DFT results

Compound  Theory  Remark  Allen-Feldman thermal conductivity at 300 K [W/m·K]  α(300 K) [mm²/s]
a-Si$_{0.88}$Zr$_{0.12}$O$_{0.41}$N$_{1.06}$  r2SCAN+rVV10  a learned potential made the glass; this method failed its lab check; its conductivities tend to be low  1.10  0.536
glassy Ga₁₂.₇In₉.₅Sn₉.₅Zn₇.₉O₆₀.₃  r2SCAN+rVV10  a learned potential made the glass; this method failed its lab check; its conductivities tend to be low  0.796  0.312
amorphous Si65Al35 oxynitride with 53% N  r2SCAN+rVV10  a learned potential made the glass; this method failed its lab check; its conductivities tend to be low  1.24  0.595
glassy Si₃₉.₃B₃.₄O₄.₆N₅₂.₇  r2SCAN+rVV10  a learned potential made the glass; this method failed its lab check; its conductivities tend to be low  1.43  0.699
glassy Al-doped Ta₂O₅ (17 cation % Al)  r2SCAN+rVV10  a learned potential made the glass; this method failed its lab check; its conductivities tend to be low  0.664  0.305
glassy Y₁₇.₈Zr₁₀.₉Hf₇.₆O₆₃.₇  r2SCAN+rVV10  a learned potential made the glass; this method failed its lab check; its conductivities tend to be low  0.910  0.375
glassy gallium-silicon-tellurium-selenium (20 at.% Ga, 34 at.% Si, 30 at.% Te and 16 at.% Se)  r2SCAN+rVV10  a learned potential made the glass; this method failed its lab check; its conductivities tend to be low  0.167  0.126
amorphous Hf88Zr12 oxide  r2SCAN+rVV10  a learned potential made the glass; this method failed its lab check; its conductivities tend to be low  0.886  0.344
amorphous Hf37La31Al25Zr7 oxide  r2SCAN+rVV10  a learned potential made the glass; this method failed its lab check; its conductivities tend to be low  0.771  0.333